AuGaInZr (Pmmm)
functional: r2SCAN
modulus of rigidity (G): 50.7 GPa
modulus of elasticity in tension: 133 GPa
Poisson's ratio: 0.31
crystal density: 10.3 g/cc
bulk modulus (K): 116 GPa
elastic anisotropy (universal index): 0.22

non-crystalline germanium-antimony-tellurium (9 at.% Ge, 29 at.% Sb and 62 at.% Te)
functional: r2SCAN+rVV10
remark: a learned potential made the glass
mass per unit volume: 5.716 g/cc
modulus of elasticity in tension: 19.869 GPa
average CN: 2.667
mean bond length: 2.839 Å
energy of formation: 0.023 eV/atom

Li2MgSi (P-43m)
functional: r2SCAN
percentage of the positive CTE contribution offset by negative-Grüneisen modes at 300 K (r2SCAN): 0.00 %
r2SCAN full-QHA average linear CTE at 300 K: 28.9 ×10⁻⁶ K⁻¹

Nb2TaW (P4/mmm)
functional: r2SCAN
density of states at the Fermi energy including spin-orbit interaction: 1.10 per eV per atom
E_coh (SOC): 6.95 eV/atom

AlC4HfTa2 (P1), P1-ordered, unlike-pair fraction 58%
functional: PET-MAD-S 1.6 (machine-learned potential)
ΔH_f: -0.6 eV/atom

Rh6Sn6Sr (Immm)
functional: r2SCAN
remark: metallic, and in good metals electrons carry most of the heat
Pugh's ratio B/G: 1.85
speed of longitudinal sound waves: 5.02 km/s
sound velocity v_T (shear mode): 2.81 km/s
Debye-averaged speed of sound: 3.13 km/s
Debye temperature: 351 K
lower limit of lattice thermal conductivity: 0.84 W/m·K

Ge2Sn (Imm2)
functional: r2SCAN
remark: metallic, and in good metals electrons carry most of the heat; the lattice part leaves out scattering by electrons, so may be too high
minimum optical phonon frequency ω_min at the Γ point (imaginary modes negative): 59.82 cm-1
lattice thermal conductivity at 300 K, averaged over x, y and z: 25.19 W/m·K
average lattice thermal conductivity of the isotopically pure crystal at 300 K: 27.27 W/m·K

InGaP (25% In)/gallium arsenide heterojunction, strained to GaAs (001)
functional: HSE06 with spin–orbit coupling
CBO (GaAs − In0.25Ga0.75P): -0.250 eV
VBO (In0.25Ga0.75P − GaAs): -0.365 eV
computed energy gap of In0.25Ga0.75P: 1.919 eV
computed energy gap of GaAs: 1.304 eV

S8Ta4V (P6_3/mmc)
functional: r2SCAN
magnetic moment per atom: 0.0 μ_B/atom

ZnAgCu (I4mm)
functional: PBEsol
mean atomic volume: 14 Å³ per atom

NbOSc3 (Pm-3m)
functional: r2SCAN
distance between the nearest scandium and oxygen atoms: 2.21 Å
distance between the nearest scandium and niobium atoms: 3.13 Å

Ba2YWO6 (P42/m)
functional: r2SCAN+U
hole effective density of states (Nv) at 300 K: 4.6e+20 cm⁻³
VB1–VB2 splitting in the spin channel of the VBM: 0.00 eV
splitting between the highest spin-up and highest spin-down valence states: 2.34 eV